DFT results

Within r2SCAN meta-GGA, rhombohedral strontium monouranate is found to have a unit cell volume (hexagonal axes) of 247.0 Å³, a number of formula units Z of 3 and a volume per atom of 13.72 Å³.
Li7NbAs4 (C2/c) was studied in r2SCAN meta-GGA, where its volume of the unit cell equals 891.7 Å³ and its number of atoms in the cell equals 48.
ZnMo2O2(P2O7)2 (P-421c) was studied in r²SCAN+U, where its unit cell volume equals 852.4 Å³, its number of atoms in the cell equals 46 and its volume per atom equals 18.53 Å³.
GeWTe3 (P2/m) was studied in r²SCAN+rVV10, where its unit-cell volume (Z = 2) equals 288.0 Å³.
trimagnesium dinitride (P-3m1) was studied in vdW-DF3-opt1, where its unit cell volume equals 57.35 Å³ and its number of formula units Z equals 1.
Within MACE-MPA-0 (machine-learned potential), Li2ScGaTe4 (I-4) is found to have a volume of the unit cell of 522.1 Å³, a number of formula units Z of 2 and a volume per atom of 32.63 Å³.
Within rVV10, CsCdInTe3 (C2/c) is found to have a unit cell volume of 3985 Å³ and a number of formula units Z of 16.
Within r2SCAN meta-GGA, RaReH9 (P6_3/mmc) is found to have a cell volume V (22 atoms) of 242.4 Å³.
ordered InP0.5As0.25Sb0.25 (Pm) was studied in PBE+D3(BJ), where its unit cell volume equals 227.4 Å³, its number of atoms in the cell equals 8 and its volume per atom equals 28.43 Å³.
Within r²SCAN+U+rVV10, Ni2Mo3Cl14 (P-1) is found to have a unit cell volume of 952.3 Å³, a number of formula units Z of 2 and a volume per atom of 25.06 Å³.
Ca2ZrTaO6 (P4/mmm) was studied in AM05, where its cell volume V (10 atoms) equals 132.3 Å³.
Within GGA-PBEsol, Ta4Ti3 (P6/mmm) is found to have a cell volume of 118.6 Å³ and a number of formula units Z of 1.
Within PET-OMat-S (machine-learned potential), Ba2SrFeO6 (Fm-3m) is found to have a volume of the unit cell (Z = 4) of 619.3 Å³ and a volume per atom of 15.48 Å³.
Within r²SCAN+rVV10, TiRuPtAl (I-4m2) is found to have a unit cell volume of 114.0 Å³, a number of formula units Z of 2 and a volume per atom of 14.25 Å³.
Li2Mn3GaO8 (R-3m) was studied in GGA-PBEsol, where its conventional cell volume (hexagonal axes, 42 atoms) equals 402.1 Å³.
Within r²SCAN+rVV10, Zr2TiS3Cl3 (Pmmn) is found to have a unit cell volume (Z = 2) of 393.1 Å³.